DFT results

Calculations on spinel zinc iron oxide in Fd-3m, no. 227 with r2SCAN+U yield an energy above hull of 0.0 meV/atom and a density of 5.31 g/cm³. In experiments on ZnFe2O4 (Fd-3m), the density is 5.33 g/cm³ (spinel, specific gravity). Calculations on La4B2N5 in C2/m with r2SCAN yield a product of λ and the phonons' mean square energy in r2SCAN, with any correction for spin-orbit coupling of 601 meV² and a logarithmic mean energy of the phonons that couple in r2SCAN, with any correction for spin-orbit coupling of 29.8 meV. Calculations on the 119Sn Mössbauer spectrum of Au6ZnSn2 in Cmmm with r2SCAN yield an isomer shift against CaSnO3 or SnO2 (Sn) of 2.56 mm/s, a quadrupole splitting (Sn) of 0.53 mm/s, a field gradient Vzz (Sn) of -6.25 ×10²¹ V/m² and a field gradient's asymmetry (Sn) of 0.43. Calculations on orthorhombic K1 Ni4 O12 P3 in Pnnm, no. 58 with r2SCAN+U yield an effective density of valence states at 300 K of 1.6e+20 per cm³, a distance to the next valence band of its spin of 0.00 eV and a distance to the valence top of the other spin of 0.38 eV. With r2SCAN+SOC, we obtain for holes in tetragonal O4 Rh1 Sb1 in I41md, no. 109 (remark: The undoped crystal's own electrons and holes change the coefficient by 10 μV/K or more up to 10¹⁸ per cm³ at 600 K and up to 10²⁰ at 900 K, and the second set's often at heavier doping and lower temperature too. Those values, of which some even have their sign reversed, hang on the gap, and on giving electrons and holes the same relaxation time. r2SCAN usually makes a gap too narrow. HSE06 gives these bands a gap of 1.98 eV) a highest power factor over relaxation time (300 K) of 15 ×10¹⁰ W/(m K² s), a highest power factor over relaxation time (600 K) of 19 ×10¹⁰ W/(m K² s) and a highest power factor over relaxation time (900 K) of 20 ×10¹⁰ W/(m K² s). With r2SCAN, we obtain for monoclinic Bi1 In1 O6 Sr2 in P21/c, no. 14 a nearest neighbours (Bi–O) of 2.10 Å, a nearest neighbours (In–O) of 2.16 Å and a nearest neighbours (Sr–O) of 2.50 Å. Calculations on a Li-on-Zn substitution in trigonal Mg2 O3 Zn1 in P-3m1, no. 164 with r2SCAN with HSE06 band edges (remark: further charges may be stable) yield a transition level above valence band (0/-1) of 0.83 eV and a transition level below conduction band (0/-1) of 4.14 eV. With r2SCAN, we obtain for tetragonal As1 B2 P1 in I-42d, no. 122 a bulk modulus of 155 GPa.